Computed values

r²SCAN predicts that Ba3Pt3Ga8 intermetallic (space group Immm) has a reflectance at 450 nm of 49 %, a reflectance at 550 nm of 56 %, a reflectance at 633 nm of 57 % and a reflectance at 650 nm of 56 %.
r²SCAN predicts that thallium gold oxide (Tl3AuO6) (space group P-1) has a reflectance at 450 nm of 28 %, a reflectance at 550 nm of 27 %, a reflectance at 633 nm of 27 % and a reflectance at 650 nm of 27 %.
r²SCAN predicts that SrAu2Sn2 (space group P21/m) has a reflectance at 450 nm of 46 %, a reflectance at 550 nm of 47 %, a reflectance at 633 nm of 58 % and a reflectance at 650 nm of 60 %.
r²SCAN gives Ti5CoZn4 (space group P4/mmm) a reflectance at 450 nm of 50 %, a reflectance at 550 nm of 50 %, a reflectance at 633 nm of 52 % and a reflectance at 650 nm of 53 %.